* rhombohedral Ac1 Cs1 Se2 (R-3m, #166): GGA-PBEsol volume of the conventional unit cell (hexagonal axes, 12 atoms) 448.2 Å³
* orthorhombic Mo1 Nb2 O8 (Cmm2, #35): GGA-PBEsol volume of the conventional unit cell 304.9 Å³, number of formula units Z 2, volume per atom 13.86 Å³
* AgInSn (Cm): LDA volume of the conventional unit cell (Z = 6) 419.7 Å³
* La2Sb (I4/mmm): PET-OMat-S (machine-learned potential) volume of the conventional unit cell (12 atoms) 395.1 Å³
* tetragonal Ge2 Hf1 O8 Zr1 (I-4m2, #119): MACE-MPA-0 (machine-learned potential) volume of the conventional unit cell 288.9 Å³, number of formula units Z 2
* monoclinic I1 La1 N1 (C2/m, #12): r2SCAN+rVV10 volume of the conventional unit cell (12 atoms) 318.8 Å³
* tetragonal Ge1 Sc1 V2 (P4mm, #99): r²SCAN volume of the conventional unit cell (Z = 1) 65.68 Å³
* orthorhombic Ga4 Pd1 Pt1 Sr2 (Amm2, #38): r²SCAN volume of the conventional unit cell 347.8 Å³, number of atoms in the cell 16, volume per atom 21.74 Å³
* monoclinic ordered Hf0.5Zr0.5SnS4 (P2/m, #10): r2SCAN+rVV10 volume of the conventional unit cell 275.4 Å³, number of atoms in the cell 12
* Pt4Ni4GeSi7 (Pm): GGA-PBEsol volume of the conventional unit cell (16 atoms) 217.9 Å³
* rhombohedral molybdenum disulfide: LDA volume of the conventional unit cell (hexagonal axes, Z = 3) 151.5 Å³, volume per atom 16.83 Å³
* Co (Im-3m): MEAM (force field) volume of the conventional unit cell 22.14 Å³, number of atoms in the cell 2, volume per atom 11.07 Å³
* WC-type zirconium monotelluride: r2SCAN+rVV10 volume of the conventional unit cell (Z = 1) 47.98 Å³
* monoclinic Cd1 Pb2 Se2 Te1 (C2, #5): HSE volume of the conventional unit cell 349.0 Å³, number of formula units Z 2
* AsSe2 (C2): r2SCAN+rVV10 volume of the conventional unit cell (24 atoms) 636.2 Å³
* hexagonal Cs1 N5 Zr4 (P6_3/mmc, #194): r2SCAN+rVV10 volume of the conventional unit cell 281.0 Å³, number of formula units Z 2
* cubic Ag1 In1 Ir4 O8 (F-43m, #216): SevenNet-0 (machine-learned potential) volume of the conventional unit cell (56 atoms) 740.5 Å³
* hexagonal Ni3 Pb1 (P6_3/mmc, #194): LDA volume of the conventional unit cell 102.3 Å³, number of atoms in the cell 8
* Hf2ZrNi4Si4 (Immm): GGA-PBEsol volume of the conventional unit cell (22 atoms) 302.9 Å³, volume per atom 13.77 Å³
* rhombohedral Ag1 Na3 O2 (R-3m, #166): AM05 volume of the conventional unit cell (hexagonal axes) 356.7 Å³, number of formula units Z 3
* MgCd2FeSn2O8 (C2): r2SCAN+U volume of the conventional unit cell 719.0 Å³, number of formula units Z 4, volume per atom 12.84 Å³
* orthorhombic yttrium orthoaluminate (Pnma, #62): B3LYP volume of the conventional unit cell 207.6 Å³, number of atoms in the cell 20
* trigonal Al1 N6 Sc4 Y1 (P3m1, #156): HSE volume of the conventional unit cell (Z = 1) 135.7 Å³, volume per atom 11.31 Å³
* orthorhombic Mo7 Nb8 O32 Ta1 (Fmmm, #69): r2SCAN+U volume of the conventional unit cell 2294 Å³, number of atoms in the cell 192